First-principles data

RbSnH3 (Pnma) was studied in r2SCAN, where its 4p orbital population per Rb atom (occupied states) equals 6.0, its DOS-weighted average of E − E_VBM over occupied Rb 4p states equals -10.83 eV, its 5s orbital population per Sn atom (occupied states) equals 1.5, its DOS-weighted average of E − E_VBM over occupied Sn 5s states equals -5.76 eV, its 5p orbital population per Sn atom (occupied states) equals 2.6 and its DOS-weighted average of E − E_VBM over occupied Sn 5p states equals -1.92 eV.
Within r2SCAN, LaNi2Al2 (P4/nmm) is found to have a bandwidth of hyperbolic dispersion of 0.00 eV and a mean imaginary part of the interband dielectric function from 800 to 2500 nm of 40.